Computed values

1. EuNaS2 (R-3m): r2SCAN magnetic moment at the Eu site 6.32 Bohr magnetons, magnetic moment at the S site -0.18 Bohr magnetons
2. Os2NiBa4O12 (R-3m): r²SCAN+U magnetic moment at the Ni site 1.74 Bohr magnetons, magnetic moment at the Os site 0.43 Bohr magnetons
3. Mn2VNb (P4/mmm): r2SCAN magnetic moment at the Nb site -0.97 Bohr magnetons, magnetic moment at the V site -2.07 Bohr magnetons, magnetic moment at the Mn site 2.69 Bohr magnetons
4. Ni3Co3Ta2 (Pmmm): r2SCAN magnetic moment at the Ta site -0.11 Bohr magnetons
5. ZnMgLaCa (P4mm): r2SCAN magnetic moment at the La site 0.12 Bohr magnetons
6. InAgRbF6 (C2): r2SCAN magnetic moment at the Ag site 0.59 Bohr magnetons
7. VNiK2S4 (Fddd): r2SCAN magnetic moment at the Ni site 0.85 Bohr magnetons, magnetic moment at the V site -0.17 Bohr magnetons, magnetic moment at the S site 0.05 Bohr magnetons
8. Mo2EuTlO8 (Pbcn): r2SCAN magnetic moment at the Eu site 5.94 Bohr magnetons
9. PtCoFe4Si2 (P-4m2): r2SCAN magnetic moment at the Co site 1.40 Bohr magnetons, magnetic moment at the Pt site 0.22 Bohr magnetons, magnetic moment at the Si site -0.05 Bohr magnetons
10. CuPt4NiFe2 (P4mm): r2SCAN magnetic moment at the Ni site 1.04 Bohr magnetons, magnetic moment at the Cu site 0.05 Bohr magnetons
11. Cr3Se2S2 (C2/m): r2SCAN magnetic moment at the Se site -0.14 Bohr magnetons, magnetic moment at the S site -0.08 Bohr magnetons
12. VTiNaF6 (C2/c): r²SCAN+U magnetic moment at the Ti site -0.72 Bohr magnetons, magnetic moment at the V site 2.26 Bohr magnetons
13. Ta4FeNi (P4/mcc): r2SCAN magnetic moment at the Ta site -0.09 Bohr magnetons, magnetic moment at the Fe site 1.56 Bohr magnetons, magnetic moment at the Ni site -0.09 Bohr magnetons
14. Nb3ZrS6 (P6322): r2SCAN magnetic moment at the Zr site 0.44 Bohr magnetons
15. Ba2GdPaO6 (C2/m): r2SCAN magnetic moment at the Gd site 6.85 Bohr magnetons
16. Gd2CI (P63/mmc): r2SCAN magnetic moment at the Gd site 7.06 Bohr magnetons, magnetic moment at the C site -0.23 Bohr magnetons
17. RhNiCsBr6 (P312): r²SCAN+U+rVV10 magnetic moment at the Ni site 1.64 Bohr magnetons, magnetic moment at the Br site 0.04 Bohr magnetons
18. Fe14MnGe (Cmmm): r2SCAN magnetic moment at the Mn site 3.08 Bohr magnetons, magnetic moment at the Ge site -0.12 Bohr magnetons
19. Hf2Co3Pt3 (Pmmm): r2SCAN magnetic moment at the Hf site -0.20 Bohr magnetons
20. Cu2CoMn3(PO4)6 (P1): r²SCAN+U magnetic moment at the Co site -3.03 Bohr magnetons
21. Ni3VSe4 (P-43m): r2SCAN magnetic moment at the Ni site 0.72 Bohr magnetons, magnetic moment at the V site 0.10 Bohr magnetons, magnetic moment at the Se site 0.08 Bohr magnetons
22. CoTl3Rb3F8 (R-3m): r²SCAN+U magnetic moment at the Co site 2.67 Bohr magnetons
23. NpIn2RbBr6 (R3): r²SCAN+rVV10 magnetic moment at the Np site 3.75 Bohr magnetons
24. AmCsSe2 (P63/mmc): r²SCAN+rVV10 magnetic moment at the Am site 6.01 Bohr magnetons, magnetic moment at the Se site -0.14 Bohr magnetons